Computed values

B1 magnesium selenide
functional: PET-OMat-S (machine-learned potential)
volume: 20.9 Å³/atom

tetragonal IrHf2Ge2 in #127
functional: BEEF-vdW
volume: 17.4 Å³/atom